DFT results

r2SCAN meta-GGA run on Ru5Rh (Cm) finished: C46 = 9.0 GPa
r2SCAN meta-GGA run on rock-salt silver fluoride (remark: elastically unstable) finished: C11 = 101 GPa, C12 = 62.6 GPa, C44 = -3.1 GPa
r2SCAN meta-GGA run on cubic V6CoPt (No. 200) finished: C11 = 424 GPa, C12 = 122 GPa, C44 = 94.6 GPa
r2SCAN meta-GGA run on monoclinic Ni2PdPt2 (No. 12) finished: C44 = 91.9 GPa, C55 = 67.6 GPa, C66 = 101 GPa, C15 = 18.4 GPa, C25 = -1.8 GPa, C35 = -29.4 GPa